First-principles data

Q: What does DFT (PBE) give for ZrTi3O8 (P2/m, No. 10)?
A: The conventional cell volume is 134.9 Å³ and the number of formula units Z is 1.

Q: What does HSE12s give for ScPt2Ag (I4/mmm, No. 139)?
A: The conventional cell volume (Z = 2) is 131.9 Å³ and the volume per atom is 16.49 Å³.